hexagonal SrRbBO3 (P63/mmc)
functional: r²SCAN
principal EFG component Vzz at the O site: -6.94 ×10²¹ V/m²
EFG asymmetry parameter η at the O site: 0.54
magnitude of e²qQ/h at the O site: 4.29 MHz
highest O NQR frequency: 1.22 MHz

HfFe4Ni15 (P4/mmm)
functional: r²SCAN
plasma frequency: 3.86 eV
RMS Fermi velocity: 3.35 ×10⁵ m/s
interconnect figure of merit ρλ: 15.9 ×10⁻¹⁶ Ω m²
lowest plasma frequency ωp: 2.76 eV
largest intraband plasma frequency: 4.30 eV
ρλ along the most favorable axis: 12.6 ×10⁻¹⁶ Ω m²

monoclinic CsAsF4 (C2), (1 0 0) surface plane, 15.2 Å thick film
functional: PET-MAD-S 1.6 (machine-learned potential)
surface energy σ: 0.11 J/m²

Pm-3m KMgF3(100) on I-42d MgGeP2(001)
functional: r²SCAN+rVV10
work of separation W_sep: 0.70 J/m²
closest atomic contact across the interface: 1.95 Å
dipole potential step across the interface: -1.35 eV

amorphous La2O3-TiO2 (34.2 mol% La2O3, balance TiO2)
functional: r²SCAN+rVV10
remark: a learned potential made the glass
material density: 5.262 g cm⁻³
modulus of elasticity in tension: 93.514 GPa
mean coordination of the cations: 6.302
mean bond length ⟨d⟩: 2.260 Å
formation energy per atom (E_form): -3.605 eV/atom

triclinic CH8N4O4Te (P-1), (100)-plane biaxial strain: -2%
functional: r²SCAN+D3(BJ)
longest N bond length in the first coordination shell: 1.075 Å
perpendicular strain ε⊥ along the (100) normal: 3.687 %

La3O (P6322), on the lattice of Y3O
functional: r²SCAN+SOC
near-Fermi-level density of states (DOS, window half-width ≈ 0.2 eV): 1.048 states/eV per atom

orthorhombic CoErB4 (Cmmm), double counting: fixed, bands: r2scan, kelvin: 600, wavelength: 5000
functional: r²SCAN+DMFT at 600 K with a fixed double counting, paramagnetic, from the conductivity under 0.5 eV
ħω_p (DMFT, σ(ω) integrated from 0 to 0.5 eV): 3.45 eV

hexagonal MgSiB4 (P6/mmm)
functional: PBEsol
remark: without LO-TO splitting
highest Γ-point phonon frequency: 936 cm^-1

trigonal AlMn8NbHf2 (P3m1)
functional: r²SCAN
principal EFG component Vzz at the Nb site: -2.37 ×10²¹ V/m²
EFG asymmetry parameter η at the Nb site: 0.08
magnitude of e²qQ/h at the Nb site: 18.3 MHz
highest Nb NQR frequency: 3.05 MHz
principal EFG component Vzz at the Al site: 0.89 ×10²¹ V/m²
EFG asymmetry parameter η at the Al site: 0.96

tetragonal GaAgMg (I4mm)
functional: r²SCAN
N(EF): 0.27 per eV per atom

NiPtS2Br2 (P-3m1), (10-10) surface
functional: r²SCAN+rVV10
surface energy σ: 0.83 J/m²